{"compound": "MgCu2SiS4", "space_group": "I-42m", "system": "calculated at 300 K", "method": "r2SCAN", "median phonon MFP for thermal transport [nm]": 110, "median vg of heat-carrying phonons [km/s]": 2.9, "thermal-conductivity-weighted median phonon lifetime [ps]": 34}
{"compound": "CrMnNaF6", "space_group": "P321", "system": "calculated at 300 K", "method": "r²SCAN+U", "median phonon MFP for thermal transport [nm]": 22, "median vg of heat-carrying phonons [km/s]": 2.3, "thermal-conductivity-weighted median phonon lifetime [ps]": 8.7}
{"compound": "6H-TcBaO3", "system": "calculated at 300 K", "method": "r2SCAN", "median phonon MFP for thermal transport [nm]": 39, "median vg of heat-carrying phonons [km/s]": 3.0, "thermal-conductivity-weighted median phonon lifetime [ps]": 13}
{"compound": "Al2Ti", "space_group": "I41/amd", "system": "calculated at 300 K", "method": "r2SCAN", "median phonon MFP for thermal transport [nm]": 26, "median vg of heat-carrying phonons [km/s]": 3.6, "thermal-conductivity-weighted median phonon lifetime [ps]": 9.1}
{"compound": "K2NiF4-type MgRb2F4", "system": "calculated at 300 K", "method": "r2SCAN", "median phonon MFP for thermal transport [nm]": 21, "median vg of heat-carrying phonons [km/s]": 2.3, "thermal-conductivity-weighted median phonon lifetime [ps]": 7.8}
{"compound": "defect chalcopyrite Ga2HgS4", "space_group": "I-4", "system": "calculated at 300 K", "method": "r2SCAN", "median phonon MFP for thermal transport [nm]": 92, "median vg of heat-carrying phonons [km/s]": 2.0, "thermal-conductivity-weighted median phonon lifetime [ps]": 51}
{"compound": "TiGa2CoO6", "space_group": "R3", "system": "calculated at 300 K", "method": "r²SCAN+U", "median phonon MFP for thermal transport [nm]": 42, "median vg of heat-carrying phonons [km/s]": 3.9, "thermal-conductivity-weighted median phonon lifetime [ps]": 9.6}
{"compound": "SiS2-type BeCl2", "system": "calculated at 300 K", "method": "r²SCAN+rVV10", "median phonon MFP for thermal transport [nm]": 8.8, "median vg of heat-carrying phonons [km/s]": 4.2, "thermal-conductivity-weighted median phonon lifetime [ps]": 2.6}
{"compound": "orthorhombic V2O5", "space_group": "Pmmn", "system": "calculated at 600 K", "method": "r²SCAN+rVV10", "median phonon MFP for thermal transport [nm]": 5.4, "median vg of heat-carrying phonons [km/s]": 3.3, "thermal-conductivity-weighted median phonon lifetime [ps]": 1.6}
{"compound": "orthorhombic CuGeO3", "space_group": "Pmma", "system": "at 600 K", "method": "r²SCAN+rVV10", "median phonon MFP for thermal transport [nm]": 7.1, "median vg of heat-carrying phonons [km/s]": 2.8, "thermal-conductivity-weighted median phonon lifetime [ps]": 2.0}
{"compound": "Co2FeB", "space_group": "Pnma", "system": "calculated at 600 K", "method": "r2SCAN", "median phonon MFP for thermal transport [nm]": 12, "median vg of heat-carrying phonons [km/s]": 3.3, "thermal-conductivity-weighted median phonon lifetime [ps]": 3.4}
{"compound": "PdPS", "space_group": "Pbcn", "system": "at 300 K", "method": "r²SCAN+rVV10", "median phonon MFP for thermal transport [nm]": 180, "median vg of heat-carrying phonons [km/s]": 3.3, "thermal-conductivity-weighted median phonon lifetime [ps]": 46}
{"compound": "chalcopyrite-type BeSiP2", "system": "calculated at 300 K", "method": "r2SCAN", "median phonon MFP for thermal transport [nm]": 640, "median vg of heat-carrying phonons [km/s]": 4.7, "thermal-conductivity-weighted median phonon lifetime [ps]": 110}
{"compound": "Ti2MnMgO6", "space_group": "R3", "system": "calculated at 600 K", "method": "r²SCAN+U", "median phonon MFP for thermal transport [nm]": 22, "median vg of heat-carrying phonons [km/s]": 4.3, "thermal-conductivity-weighted median phonon lifetime [ps]": 4.1}
{"compound": "MgCo2SbO6", "space_group": "R3", "system": "at 300 K", "method": "r²SCAN+U", "median phonon MFP for thermal transport [nm]": 86, "median vg of heat-carrying phonons [km/s]": 3.9, "thermal-conductivity-weighted median phonon lifetime [ps]": 18}
{"compound": "CrAlSe3", "space_group": "Pnma", "system": "calculated at 600 K", "method": "r2SCAN", "median phonon MFP for thermal transport [nm]": 48, "median vg of heat-carrying phonons [km/s]": 2.1, "thermal-conductivity-weighted median phonon lifetime [ps]": 22}